First-principles data

formula & space group & theory & result \\
\hline
YNiIn2 & Cmcm & HSE06 & volume of the unit cell 329.8 Å³; number of atoms in the cell 16; volume per atom 20.61 Å³ \\
L12-ordered Pt3Cr & - & vdW-DF-cx & cell volume V 58.08 Å³; number of atoms in the cell 4 \\
NiRh2LaB & P4/mmm, no. 123 & GGA-PBEsol & cell volume (Z = 1) 72.40 Å³ \\
CuAg3S2 & Ibam, no. 72 & GGA-PBEsol & unit cell volume 476.9 Å³; number of formula units Z 4 \\
Ac4CoCl5 & Immm & SevenNet-l3i5 (machine-learned potential) & cell volume (20 atoms) 618.4 Å³ \\
PdRh & P-3m1, no. 164 & GGA-PBEsol & unit-cell volume 56.32 Å³; number of formula units Z 2 \\
Ni5Te2O12 & R3 & r²SCAN+U & unit-cell volume (hexagonal axes, 57 atoms) 597.4 Å³; volume per atom 10.48 Å³ \\
gallium(II) sulfide & C2/m, no. 12 & r²SCAN+rVV10 & unit cell volume (8 atoms) 181.0 Å³; volume per atom 22.63 Å³ \\